Simulation summary

crystal & space group & method & remark & magnetic moment per formula unit [μB] \\
\hline
SrSc$_{2}$Te$_{4}$ & Pnma, orthorhombic & r2SCAN meta-GGA & - & 0.00 \\
gupeiite (triiron silicide) & - & AM05 & - & 4.79 \\
OsInO4 & P21/c & HSE06 hybrid DFT & other calculations of this phase find no net moment & 1.00 \\
hafnium dioxide & Pca2$_{1}$, orthorhombic & r2SCAN meta-GGA & - & 0.00 \\
Ni$_{9}$Au$_{2}$O$_{13}$ & Cm, monoclinic & r2SCAN meta-GGA & - & 0.06 \\
LaFeC2 & Cc & TASK & other calculations of this phase find no net moment & 1.40 \\
corundum V2O3 & R-3c & DFT-LDA & other calculations of this phase find no net moment & 1.94 \\
LuRuO$_{3}$ & Pnma, orthorhombic & r2SCAN meta-GGA & - & 0.00 \\